Calculations on triclinic Sr2As6O11 (P1, triclinic) with r2SCAN meta-GGA yield a convex hull distance ΔE_hull of 5 meV/atom, a cohesive energy per atom of 4.52 eV/atom and a theoretical density of 4.42 g/cm³.
Calculations on PbMgCo2F8 (P2/m) with r²SCAN+U yield a convex hull distance ΔE_hull of 80 meV/atom, a theoretical density of 5.23 g/cm³ and a formation energy per atom including spin-orbit coupling of -2.677 eV/atom.
Calculations on hexagonal Rb5AuAs2 (P6_3/mmc, hexagonal) with r²SCAN+rVV10 yield a convex hull distance ΔE_hull of 0.0 meV/atom, a cohesive energy per atom of 2.28 eV/atom, a theoretical density of 4.29 g/cm³ and a formation energy per atom including spin-orbit coupling of -0.518 eV/atom.
With r²SCAN+U, we obtain for orthorhombic NiGaBO4 (Cmcm, orthorhombic) a convex hull distance ΔE_hull of 93 meV/atom and a theoretical density of 5.40 g/cm³.
Calculations on monoclinic ScV3O9 (C2/c, monoclinic) with r2SCAN meta-GGA yield a convex hull distance ΔE_hull of 0.0 meV/atom, a cohesive energy per atom of 6.14 eV/atom and a theoretical density of 2.66 g/cm³.
Calculations on monoclinic K2SnS2 (P2_1/c, monoclinic) with r²SCAN+rVV10 yield a convex hull distance ΔE_hull of 60 meV/atom, a cohesive energy per atom of 3.37 eV/atom, a theoretical density of 2.83 g/cm³ and a formation energy per atom including spin-orbit coupling of -1.074 eV/atom.
Calculations on trigonal Cu2Pt(NH3)2(CN)6 (P-3m1, trigonal) with r²SCAN+rVV10 yield a convex hull distance ΔE_hull of 263 meV/atom, a cohesive energy per atom of 4.83 eV/atom, a theoretical density of 2.88 g/cm³ and a formation energy per atom including spin-orbit coupling of 0.086 eV/atom.
Calculations on monoclinic Zn2SiF8 (C2/m, monoclinic) with r2SCAN meta-GGA yield a convex hull distance ΔE_hull of 65 meV/atom, a cohesive energy per atom of 4.24 eV/atom and a theoretical density of 4.35 g/cm³.
With r²SCAN+U, we obtain for tetragonal LaMnO4 (I4_1/amd, tetragonal) a convex hull distance ΔE_hull of 77 meV/atom and a theoretical density of 4.78 g/cm³.
With r²SCAN+U, we obtain for monoclinic CaMnTi(PO4)3 (Cc, monoclinic) a convex hull distance ΔE_hull of 15 meV/atom and a theoretical density of 3.09 g/cm³.
With r²SCAN+rVV10, we obtain for Cs8Au4HCl3 (R-3m) a convex hull distance ΔE_hull of 79 meV/atom, a cohesive energy per atom of 2.73 eV/atom, a theoretical density of 4.79 g/cm³ and a formation energy per atom including spin-orbit coupling of -0.965 eV/atom.
Calculations on NaLaSeS (R3m) with r²SCAN+rVV10 yield a convex hull distance ΔE_hull of 4 meV/atom, a cohesive energy per atom of 4.85 eV/atom and a theoretical density of 4.27 g/cm³.